## In7AlP6As2 in R3m, neutral P vacancy (site 6 of 6), supercell of 48 atoms
HSE06 results
remark: doubtful
total spin moment ms of the cell: 1 Bohr magnetons

## andalusite (Al2SiO5), Si-site Sb, on 1 of 4 sublattice sites
r2SCAN results
total spin moment ms of the cell: 1 Bohr magnetons

## K4Re2OCl10 in Fmmm, Re-site Tc, on 1 of 4 sublattice sites
r2SCAN results
remark: not the ground state; doubtful: the cells may be in different spin or electronic states, so their differences needn't come from the stated change
total spin moment ms of the cell: 2 Bohr magnetons
largest atomic spin magnetic moment: 1.556 Bohr magnetons

## CsAg3Br6 in P1, neutral Ag vacancy (6-fold site), supercell of 30 atoms
r2SCAN results
remark: doubtful: the moment doesn't fit the electron count, so bands are partly filled on this k-mesh
total spin moment ms of the cell: 0.851 Bohr magnetons
largest atomic spin magnetic moment: 0.120 Bohr magnetons